{"formula": "ScCuCaTe3", "sg": "#11", "case": "holes", "xc": "HSE06+SOC", "Seebeck coefficient at 300 K and a carrier concentration of 1e+18 cm⁻³ [μV/K]": 416, "Seebeck coefficient at 300 K and a carrier concentration of 1e+19 cm⁻³ [μV/K]": 228, "Seebeck coefficient at 300 K and a carrier concentration of 1e+20 cm⁻³ [μV/K]": 99}
{"formula": "Ga3AsSe3", "sg": "Cm", "case": "holes", "xc": "r2SCAN+SOC", "remark": "The undoped crystal's own electrons and holes change the coefficient by 10 μV/K or more up to 10¹⁸ per cm³ at 900 K, and the second set's often at heavier doping and lower temperature too. Those values hang on the gap, and on giving electrons and holes the same relaxation time. r2SCAN usually makes a gap too narrow. HSE06 gives these bands a gap of 1.31 eV", "Seebeck coefficient at 300 K and a carrier concentration of 1e+18 cm⁻³ [μV/K]": 593, "Seebeck coefficient at 300 K and a carrier concentration of 1e+19 cm⁻³ [μV/K]": 395, "Seebeck coefficient at 300 K and a carrier concentration of 1e+20 cm⁻³ [μV/K]": 200, "Seebeck coefficient at 300 K and a carrier concentration of 1e+21 cm⁻³ [μV/K]": 35}
{"formula": "ErNbO4", "sg": "C2/c", "case": "electrons", "xc": "r2SCAN+SOC", "Seebeck coefficient at 300 K and a carrier concentration of 1e+18 cm⁻³ [μV/K]": -659, "Seebeck coefficient at 300 K and a carrier concentration of 1e+19 cm⁻³ [μV/K]": -461, "Seebeck coefficient at 300 K and a carrier concentration of 1e+20 cm⁻³ [μV/K]": -269, "Seebeck coefficient at 300 K and a carrier concentration of 1e+21 cm⁻³ [μV/K]": -121}
{"formula": "LiNbO3-type PbZnO3", "sg": "R3c", "case": "holes", "xc": "HSE06+SOC", "Seebeck coefficient at 300 K and a carrier concentration of 1e+18 cm⁻³ [μV/K]": 732, "Seebeck coefficient at 300 K and a carrier concentration of 1e+19 cm⁻³ [μV/K]": 534, "Seebeck coefficient at 300 K and a carrier concentration of 1e+20 cm⁻³ [μV/K]": 338, "Seebeck coefficient at 300 K and a carrier concentration of 1e+21 cm⁻³ [μV/K]": 158}
{"formula": "strontium hydride bromide (SrHBr)", "sg": "#129", "case": "holes", "xc": "HSE06+SOC", "Seebeck coefficient at 300 K and a carrier concentration of 1e+18 cm⁻³ [μV/K]": 494, "Seebeck coefficient at 300 K and a carrier concentration of 1e+19 cm⁻³ [μV/K]": 299, "Seebeck coefficient at 300 K and a carrier concentration of 1e+20 cm⁻³ [μV/K]": 130, "Seebeck coefficient at 300 K and a carrier concentration of 1e+21 cm⁻³ [μV/K]": 92}
{"formula": "paralstonite Ba0.5Ca0.5CO3", "case": "holes", "xc": "HSE06+SOC", "Seebeck coefficient at 300 K and a carrier concentration of 1e+18 cm⁻³ [μV/K]": 694, "Seebeck coefficient at 300 K and a carrier concentration of 1e+19 cm⁻³ [μV/K]": 496, "Seebeck coefficient at 300 K and a carrier concentration of 1e+20 cm⁻³ [μV/K]": 299, "Seebeck coefficient at 300 K and a carrier concentration of 1e+21 cm⁻³ [μV/K]": 121}
{"formula": "Ca3Al2As4", "sg": "C2/c", "case": "holes", "xc": "r2SCAN+SOC", "Seebeck coefficient at 300 K and a carrier concentration of 1e+18 cm⁻³ [μV/K]": 371, "Seebeck coefficient at 300 K and a carrier concentration of 1e+19 cm⁻³ [μV/K]": 186, "Seebeck coefficient at 300 K and a carrier concentration of 1e+20 cm⁻³ [μV/K]": 61}
{"formula": "Pt2S3", "sg": "R-3m", "case": "holes", "xc": "r2SCAN+SOC", "remark": "The undoped crystal's own electrons and holes change the coefficient by 10 μV/K or more up to 10²¹ per cm³ at 300 K, up to 10²¹ at 600 K and up to 10²¹ at 900 K, and the second set's often at heavier doping and lower temperature too. Those values hang on the overlap, and on giving electrons and holes the same relaxation time. r2SCAN can close a real gap. HSE06 gives these bands no gap", "Seebeck coefficient at 300 K and a carrier concentration of 1e+18 cm⁻³ [μV/K]": 9, "Seebeck coefficient at 300 K and a carrier concentration of 1e+19 cm⁻³ [μV/K]": 9, "Seebeck coefficient at 300 K and a carrier concentration of 1e+20 cm⁻³ [μV/K]": 9, "Seebeck coefficient at 300 K and a carrier concentration of 1e+21 cm⁻³ [μV/K]": 8}
{"formula": "cubic InKRb2F6", "case": "holes", "xc": "r2SCAN+SOC", "Seebeck coefficient at 300 K and a carrier concentration of 1e+18 cm⁻³ [μV/K]": 807, "Seebeck coefficient at 300 K and a carrier concentration of 1e+19 cm⁻³ [μV/K]": 609, "Seebeck coefficient at 300 K and a carrier concentration of 1e+20 cm⁻³ [μV/K]": 410, "Seebeck coefficient at 300 K and a carrier concentration of 1e+21 cm⁻³ [μV/K]": 211}
{"formula": "ordered Hf0.5Ti0.5O2", "sg": "#2", "case": "holes", "xc": "HSE06+SOC", "Seebeck coefficient at 300 K and a carrier concentration of 1e+18 cm⁻³ [μV/K]": 656, "Seebeck coefficient at 300 K and a carrier concentration of 1e+19 cm⁻³ [μV/K]": 458, "Seebeck coefficient at 300 K and a carrier concentration of 1e+20 cm⁻³ [μV/K]": 269, "Seebeck coefficient at 300 K and a carrier concentration of 1e+21 cm⁻³ [μV/K]": 125}
{"formula": "Li2TiSiO5", "sg": "P4/nmm", "case": "electrons", "xc": "r2SCAN+SOC", "Seebeck coefficient at 300 K and a carrier concentration of 1e+18 cm⁻³ [μV/K]": -691, "Seebeck coefficient at 300 K and a carrier concentration of 1e+19 cm⁻³ [μV/K]": -493, "Seebeck coefficient at 300 K and a carrier concentration of 1e+20 cm⁻³ [μV/K]": -298, "Seebeck coefficient at 300 K and a carrier concentration of 1e+21 cm⁻³ [μV/K]": -127}
{"formula": "AuCuSe4", "sg": "#11", "case": "holes", "xc": "r2SCAN+SOC", "remark": "The undoped crystal's own electrons and holes change the coefficient by 10 μV/K or more up to 10¹⁹ per cm³ at 300 K, up to 10²⁰ at 600 K and up to 10²⁰ at 900 K, and the second set's often at heavier doping and lower temperature too. Those values, of which some even have their sign reversed, hang on the gap, and on giving electrons and holes the same relaxation time. r2SCAN usually makes a gap too narrow. HSE06 gives these bands a gap of 0.52 eV", "Seebeck coefficient at 300 K and a carrier concentration of 1e+19 cm⁻³ [μV/K]": 244, "Seebeck coefficient at 300 K and a carrier concentration of 1e+20 cm⁻³ [μV/K]": 102, "Seebeck coefficient at 300 K and a carrier concentration of 1e+21 cm⁻³ [μV/K]": 33}
{"formula": "SnMgBaSb2", "sg": "#36", "case": "CB electrons", "xc": "HSE06+SOC", "Seebeck coefficient at 300 K and a carrier concentration of 1e+18 cm⁻³ [μV/K]": -2, "Seebeck coefficient at 300 K and a carrier concentration of 1e+19 cm⁻³ [μV/K]": -3, "Seebeck coefficient at 300 K and a carrier concentration of 1e+20 cm⁻³ [μV/K]": -5, "Seebeck coefficient at 300 K and a carrier concentration of 1e+21 cm⁻³ [μV/K]": -13}
{"formula": "In4ZnP4S", "sg": "#160", "case": "holes", "xc": "HSE06+SOC", "Seebeck coefficient at 300 K and a carrier concentration of 1e+18 cm⁻³ [μV/K]": 449, "Seebeck coefficient at 300 K and a carrier concentration of 1e+19 cm⁻³ [μV/K]": 259, "Seebeck coefficient at 300 K and a carrier concentration of 1e+20 cm⁻³ [μV/K]": 121}
{"formula": "scandium monosilicate (Sc2SiO5)", "sg": "#141", "case": "CB electrons", "xc": "r2SCAN+SOC", "Seebeck coefficient at 300 K and a carrier concentration of 1e+18 cm⁻³ [μV/K]": -465, "Seebeck coefficient at 300 K and a carrier concentration of 1e+19 cm⁻³ [μV/K]": -271, "Seebeck coefficient at 300 K and a carrier concentration of 1e+20 cm⁻³ [μV/K]": -104, "Seebeck coefficient at 300 K and a carrier concentration of 1e+21 cm⁻³ [μV/K]": -26}
{"formula": "marcasite FeTe2", "sg": "Pnnm", "case": "electrons", "xc": "r2SCAN+SOC", "remark": "The undoped crystal's own electrons and holes change the coefficient by 10 μV/K or more up to 10¹⁹ per cm³ at 600 K and up to 10²⁰ at 900 K, and the second set's often at heavier doping and lower temperature too. Those values, of which some even have their sign reversed, hang on the gap, and on giving electrons and holes the same relaxation time. r2SCAN usually makes a gap too narrow", "Seebeck coefficient at 300 K and a carrier concentration of 1e+18 cm⁻³ [μV/K]": -599, "Seebeck coefficient at 300 K and a carrier concentration of 1e+19 cm⁻³ [μV/K]": -404, "Seebeck coefficient at 300 K and a carrier concentration of 1e+20 cm⁻³ [μV/K]": -226, "Seebeck coefficient at 300 K and a carrier concentration of 1e+21 cm⁻³ [μV/K]": -111}